First-principles data

* ZnC4N2H4I2 (No. 11): r²SCAN+rVV10 electrons per atom (filled shells, H 1s) 0.6, band centre from the valence band top (filled shells, H 1s) -6.51 eV, electrons per atom (filled shells, I 5p) 5.6, band centre from the valence band top (filled shells, I 5p) -0.85 eV
* Rh4CrTi5 (No. 123): r2SCAN electrons per atom (filled shells, Ti 3d) 2.8, band centre from the Fermi level (filled shells, Ti 3d) -2.56 eV, electrons per atom (filled shells, Cr 3d) 5.3, band centre from the Fermi level (filled shells, Cr 3d) -1.52 eV, electrons per atom (filled shells, Rh 4d) 8.3, band centre from the Fermi level (filled shells, Rh 4d) -3.67 eV
* TiHf7O16 (No. 2): r2SCAN electrons per atom (filled shells, Hf 5d) 1.7, band centre from the valence band top (filled shells, Hf 5d) -3.45 eV, electrons per atom (filled shells, Ti 3d) 1.9, band centre from the valence band top (filled shells, Ti 3d) -3.13 eV, electrons per atom (filled shells, O 2p) 4.9, band centre from the valence band top (filled shells, O 2p) -2.44 eV
* Ca6ZnAl (I4/mmm): r2SCAN electrons per atom (filled shells, Zn 3d) 10, band centre from the Fermi level (filled shells, Zn 3d) -7.19 eV, electrons per atom (filled shells, Al 3p) 3.6, band centre from the Fermi level (filled shells, Al 3p) -1.18 eV
* RhLa2CaBa (No. 123): r2SCAN electrons per atom (filled shells, Ba 5p) 5.9, band centre from the Fermi level (filled shells, Ba 5p) -14.43 eV, electrons per atom (filled shells, La 5d) 2.3, band centre from the Fermi level (filled shells, La 5d) -1.39 eV, electrons per atom (filled shells, La 4f) 0.2, band centre from the Fermi level (filled shells, La 4f) -1.79 eV
* Y2RuSnSi (C2/m): r2SCAN electrons per atom (filled shells, Sn 5p) 3.0, band centre from the Fermi level (filled shells, Sn 5p) -2.41 eV, electrons per atom (filled shells, Si 3p) 2.8, band centre from the Fermi level (filled shells, Si 3p) -3.25 eV
* LaCsSeS (No. 160): r²SCAN+rVV10 electrons per atom (filled shells, Cs 5p) 6.0, band centre from the valence band top (filled shells, Cs 5p) -7.75 eV, electrons per atom (filled shells, La 5d) 1.7, electrons per atom (filled shells, La 4f) 0.2, band centre from the valence band top (filled shells, La 4f) -0.58 eV, electrons per atom (filled shells, Se 4p) 4.9
* Mg2ZnIn (P4/mmm): r2SCAN electrons per atom (filled shells, Zn 3d) 10, band centre from the Fermi level (filled shells, Zn 3d) -7.67 eV, electrons per atom (filled shells, In 5s) 1.4, band centre from the Fermi level (filled shells, In 5s) -5.47 eV, electrons per atom (filled shells, In 5p) 2.8, band centre from the Fermi level (filled shells, In 5p) -3.12 eV
* Al3IrMg3Ge2 (No. 189): r2SCAN electrons per atom (filled shells, Ge 4p) 3.7, band centre from the Fermi level (filled shells, Ge 4p) -2.79 eV
* KTlMo2O8 (P-3m1): r2SCAN electrons per atom (filled shells, K 3p) 6.0, band centre from the valence band top (filled shells, K 3p) -10.62 eV, electrons per atom (filled shells, Tl 6s) 0.7, band centre from the valence band top (filled shells, Tl 6s) -5.61 eV, electrons per atom (filled shells, Tl 6p) 0.6, band centre from the valence band top (filled shells, Tl 6p) -3.39 eV
* La6In2NF (Fm-3m): r²SCAN+rVV10 electrons per atom (filled shells, In 5p) 2.2, band centre from the Fermi level (filled shells, In 5p) -1.43 eV, electrons per atom (filled shells, N 2p) 3.8, band centre from the Fermi level (filled shells, N 2p) -3.80 eV, electrons per atom (filled shells, F 2p) 5.3, band centre from the Fermi level (filled shells, F 2p) -8.92 eV
* Zn2Ca (No. 194): r2SCAN electrons per atom (filled shells, Zn 3d) 10, band centre from the Fermi level (filled shells, Zn 3d) -7.32 eV
* ZnRa2TeO6 (No. 225): r2SCAN electrons per atom (filled shells, Zn 3d) 10, band centre from the valence band top (filled shells, Zn 3d) -4.91 eV, electrons per atom (filled shells, Te 5s) 0.7, band centre from the valence band top (filled shells, Te 5s) -9.30 eV, electrons per atom (filled shells, Te 5p) 1.3, band centre from the valence band top (filled shells, Te 5p) -4.98 eV
* Tl2LiNaCl8 (No. 82): r²SCAN+rVV10 electrons per atom (filled shells, Tl 6s) 1.0, band centre from the valence band top (filled shells, Tl 6s) -5.71 eV, electrons per atom (filled shells, Tl 6p) 1.3, electrons per atom (filled shells, Cl 3p) 5.5, band centre from the valence band top (filled shells, Cl 3p) -1.18 eV
* Nb5Se4 (I4/m): r2SCAN electrons per atom (filled shells, Nb 4d) 4.4, band centre from the Fermi level (filled shells, Nb 4d) -2.94 eV, electrons per atom (filled shells, Se 4p) 4.3, band centre from the Fermi level (filled shells, Se 4p) -5.32 eV
* Rh4Y5Si10 (No. 127): r2SCAN electrons per atom (filled shells, Y 4d) 2.2, band centre from the Fermi level (filled shells, Y 4d) -2.81 eV, electrons per atom (filled shells, Rh 4d) 8.4, band centre from the Fermi level (filled shells, Rh 4d) -3.34 eV, electrons per atom (filled shells, Si 3p) 2.8, band centre from the Fermi level (filled shells, Si 3p) -3.27 eV
* Rh2PdGe2 (P4/mbm): r2SCAN electrons per atom (filled shells, Ge 4p) 2.6, band centre from the Fermi level (filled shells, Ge 4p) -4.58 eV
* CeTl2I4Br2 (No. 12): r²SCAN+rVV10 electrons per atom (filled shells, I 5p) 5.2, band centre from the valence band top (filled shells, I 5p) -1.23 eV, electrons per atom (filled shells, Br 4p) 5.3, band centre from the valence band top (filled shells, Br 4p) -1.78 eV
* AlBi3Sb2O11 (No. 7): r2SCAN electrons per atom (filled shells, Bi 6s) 1.8, band centre from the valence band top (filled shells, Bi 6s) -8.11 eV, electrons per atom (filled shells, Bi 6p) 1.3, band centre from the valence band top (filled shells, Bi 6p) -3.57 eV, electrons per atom (filled shells, Al 3p) 0.7, band centre from the valence band top (filled shells, Al 3p) -3.92 eV
* C10H10ClNO (P21): r²SCAN+rVV10 electrons per atom (filled shells, N 2p) 2.8, band centre from the valence band top (filled shells, N 2p) -6.42 eV, electrons per atom (filled shells, Cl 3p) 5.7, band centre from the valence band top (filled shells, Cl 3p) -0.95 eV
* Sr3Tl2I8 (No. 12): r²SCAN+rVV10 electrons per atom (filled shells, Tl 6s) 2.0, band centre from the valence band top (filled shells, Tl 6s) -3.66 eV, electrons per atom (filled shells, Tl 6p) 0.9, electrons per atom (filled shells, I 5p) 5.6, band centre from the valence band top (filled shells, I 5p) -1.14 eV
* In2Zr (No. 65): r2SCAN electrons per atom (filled shells, Zr 4d) 3.2, band centre from the Fermi level (filled shells, Zr 4d) -1.84 eV, electrons per atom (filled shells, In 5s) 1.1, band centre from the Fermi level (filled shells, In 5s) -5.99 eV, electrons per atom (filled shells, In 5p) 2.1, band centre from the Fermi level (filled shells, In 5p) -3.33 eV
* BaAgAu3 (Cmcm): r2SCAN electrons per atom (filled shells, Ba 5p) 6.0, band centre from the Fermi level (filled shells, Ba 5p) -13.73 eV, electrons per atom (filled shells, Ag 4d) 9.9, band centre from the Fermi level (filled shells, Ag 4d) -4.48 eV, electrons per atom (filled shells, Au 5d) 9.8, band centre from the Fermi level (filled shells, Au 5d) -4.08 eV
* Zn4Sr3Ge2 (No. 12): r2SCAN electrons per atom (filled shells, Zn 3d) 10, band centre from the Fermi level (filled shells, Zn 3d) -7.43 eV, electrons per atom (filled shells, Ge 4s) 1.7, band centre from the Fermi level (filled shells, Ge 4s) -8.26 eV, electrons per atom (filled shells, Ge 4p) 4.3, band centre from the Fermi level (filled shells, Ge 4p) -1.97 eV
* La3Ni4Cu2 (C2/m): r2SCAN electrons per atom (filled shells, Cu 3d) 9.7, band centre from the Fermi level (filled shells, Cu 3d) -3.13 eV
* RuFe4Hf5 (No. 123): r2SCAN electrons per atom (filled shells, Hf 5d) 3.1, band centre from the Fermi level (filled shells, Hf 5d) -2.39 eV, electrons per atom (filled shells, Fe 3d) 6.9, band centre from the Fermi level (filled shells, Fe 3d) -1.53 eV, electrons per atom (filled shells, Ru 4d) 7.4, band centre from the Fermi level (filled shells, Ru 4d) -2.69 eV
* Al2MgSi6O16 (No. 1): r2SCAN electrons per atom (filled shells, Al 3p) 0.7, band centre from the valence band top (filled shells, Al 3p) -3.36 eV, electrons per atom (filled shells, Si 3p) 0.9, band centre from the valence band top (filled shells, Si 3p) -4.57 eV, electrons per atom (filled shells, O 2p) 5.2, band centre from the valence band top (filled shells, O 2p) -2.75 eV
* AgNiSc2 (No. 123): r2SCAN electrons per atom (filled shells, Sc 3d) 1.9, band centre from the Fermi level (filled shells, Sc 3d) -1.86 eV, electrons per atom (filled shells, Ni 3d) 8.9, band centre from the Fermi level (filled shells, Ni 3d) -1.81 eV, electrons per atom (filled shells, Ag 4d) 9.7, band centre from the Fermi level (filled shells, Ag 4d) -5.72 eV
* Sr2PdGe3 (Fmmm): r2SCAN electrons per atom (filled shells, Pd 4d) 9.5, band centre from the Fermi level (filled shells, Pd 4d) -2.99 eV, electrons per atom (filled shells, Ge 4s) 1.5, band centre from the Fermi level (filled shells, Ge 4s) -8.48 eV, electrons per atom (filled shells, Ge 4p) 3.2, band centre from the Fermi level (filled shells, Ge 4p) -2.49 eV
* Sn4Pd6Ba (No. 187): r2SCAN electrons per atom (filled shells, Ba 5p) 5.9, band centre from the Fermi level (filled shells, Ba 5p) -13.50 eV, electrons per atom (filled shells, Pd 4d) 9.4, band centre from the Fermi level (filled shells, Pd 4d) -3.14 eV, electrons per atom (filled shells, Sn 5s) 1.5, band centre from the Fermi level (filled shells, Sn 5s) -7.68 eV
* UPdPbO6 (No. 163): r2SCAN electrons per atom (filled shells, Pb 6s) 1.9, band centre from the valence band top (filled shells, Pb 6s) -5.37 eV, electrons per atom (filled shells, Pb 6p) 0.8, band centre from the valence band top (filled shells, Pb 6p) -3.44 eV, electrons per atom (filled shells, Pd 4d) 7.9, band centre from the valence band top (filled shells, Pd 4d) -4.06 eV
* Ni4TiZr (No. 216): r2SCAN electrons per atom (filled shells, Zr 4d) 3.2, band centre from the Fermi level (filled shells, Zr 4d) -2.80 eV, electrons per atom (filled shells, Ti 3d) 2.8, band centre from the Fermi level (filled shells, Ti 3d) -2.14 eV, electrons per atom (filled shells, Ni 3d) 8.8, band centre from the Fermi level (filled shells, Ni 3d) -2.40 eV